DFT results

r2SCAN run on tetragonal Mg2Zr2Ti (space group No. 139) finished: energy above hull (E_hull) = 6 meV/atom, cohesive energy = 3.91 eV atom⁻¹, DOS at the Fermi level = 0.59 per eV per atom, unenhanced Sommerfeld coefficient γ = 7.00 mJ/(mol K²), mass per unit volume = 4.26 g/cm3
r2SCAN run on LaPt6Ge3Si (space group P-6m2) finished: energy above hull (E_hull) = 67 meV/atom, cohesive energy = 5.69 eV atom⁻¹, DOS at the Fermi level = 0.24 per eV per atom, unenhanced Sommerfeld coefficient γ = 6.3 mJ/(mol K²), mass per unit volume = 14.1 g/cm3, ΔH_f (incl. SOC) = -0.713 eV atom⁻¹